DFT results

SrV2F10 in C2 by r²SCAN → total magnetic moment per formula unit 0.00 μ_B
osmium dioxide (OsO2) in P4_2/mnm by HSE06+D3 (remark: in its own antiferromagnetic order) → total magnetic moment per formula unit 0.00 μ_B
Fe5Al6 in Immm by r²SCAN → total magnetic moment per formula unit 0.00 μ_B
La(N3)F2 in P21/m by r²SCANh → total magnetic moment per formula unit 0.00 μ_B
Rb2TiF5 in Immm by r²SCAN+D3(BJ)-ATM (remark: other calculations of this phase find no net moment) → total magnetic moment per formula unit 1.00 μ_B
EuPd3B in Pm-3m by EV93 (remark: other calculations of this phase find no net moment) → total magnetic moment per formula unit 6.76 μ_B
Mg7MnScGa8Al7O32 in P1 by r²SCAN (remark: the magnetic order is undecided) → total magnetic moment per formula unit 5.00 μ_B
CsYbCoO3 in Cmcm by r²SCAN+U → total magnetic moment per formula unit 0.00 μ_B
Mn4SiO7 in P6_3 by r²SCAN+U → total magnetic moment per formula unit 0.00 μ_B
Ti4MoCu3 in P4/mmm by SCAN+rVV10 (remark: other calculations of this phase find no net moment) → total magnetic moment per formula unit 2.26 μ_B
m-hafnia by r²SCANh → total magnetic moment per formula unit 0.00 μ_B
CsMnCrSe2 in P4_2/mmc by r²SCAN → total magnetic moment per formula unit 0.00 μ_B